Calculated properties

[PET-OMAD-S (machine-learned potential)] MoIrZn (space group P4mm): cell volume V (Z = 2) = 85.26 Å³
[LDA] Al3PdSr3Ge2 (space group P-62m, hexagonal): cell volume V (9 atoms) = 195.5 Å³